DFT results

Within r2SCAN, Er2GaAl3 [R-3m, No. 166] is found to have a volume of 19.3 Å³/atom.
Within r2SCAN, ZrNb5 [Cmmm, No. 65] is found to have an elastic constant (C44) of 13.0 GPa, an elastic constant (C55) of 63.3 GPa and an elastic constant (C66) of 11.3 GPa.
Mg2SnN [R-3m, No. 166] was studied in r2SCAN, where its electrons per atom (filled shells, Sn 5s) equals 1.7, its band centre from the Fermi level (filled shells, Sn 5s) equals -6.74 eV, its electrons per atom (filled shells, Sn 5p) equals 2.9, its band centre from the Fermi level (filled shells, Sn 5p) equals -2.65 eV, its electrons per atom (filled shells, N 2p) equals 5.1 and its band centre from the Fermi level (filled shells, N 2p) equals -2.45 eV.
Within r²SCAN+rVV10 with HSE06 band edges, a film of Mo (110) (Im-3m) on CaF2 (111) (Fm-3m), lattice match 3 (remark: this method failed a lab check: a barrier's change between two metals on one substrate) is found to have an electron barrier of 3.12 eV and a hole barrier of 6.38 eV.
Within r2SCAN, Pd8AuBi2 [Imm2, No. 44] is found to have an interband ε2 (3 eV) of 11 and an interband ε2 (5 eV) of 6.2.
Within r²SCAN+rVV10 with HSE06 band edges, a film of FeNi3 (110) (Pm-3m) on AlN (11-20) (P6_3mc) (remark: this method failed a lab check: a barrier's change between two metals on one substrate) is found to have an electron barrier of 3.14 eV and a hole barrier of 2.51 eV.
Within HSE06, BaYCuTeS2 [Cmcm, No. 63] is found to have a computed band gap of 1.39 eV.
In3Sn [I4/mmm, No. 139] was studied in HSE06 (remark: doubtful: it relaxed to a cell whose proportions differ from the given one's by over 8%), where its lowest optical phonon at the zone centre (negative if imaginary) equals 56.52 cm⁻¹.
SrS (100) (Fm-3m)/Si (100) (Fd-3m), lattice match 3 was studied in r²SCAN+rVV10, where its shortest distance across equals 2.26 Å and its interface dipole equals -2.02 eV.
Within MACE-MPA-0 (machine-learned potential), Ba5O4 [I4/m, No. 87] is found to have a lowest optical phonon at the zone centre (negative if imaginary) of -50.78 cm⁻¹.
Ir3Sn2Pb [R32, No. 155] was studied in r2SCAN, where its volume equals 20.0 Å³/atom.
Within r2SCAN, Y4MgIn2 [R-3m, No. 166] is found to have a mean Bader charge (Y) of 1.28 e, a mean Bader charge (Mg) of 0.51 e and a mean Bader charge (In) of -2.82 e.